Simulation summary

According to r2SCAN, B3S4F (space group P3121) has a crystal density of 1.35 g cm⁻³, an E_hull (compound itself excluded from the hull) of 24 meV per atom and a cohesive energy of 4.80 eV/atom.

At the r2SCAN level, SrCa3S4 (space group Cmmm) (at 300 K) shows a lattice thermal conductivity κL of an individual 100 nm crystallite along the a axis of 6.0 W/m·K, a κL along b in a single 100 nm grain of 5.0 W/m·K and an intragranular κ_lat along the c axis (grain size 100 nm) of 7.0 W/m·K.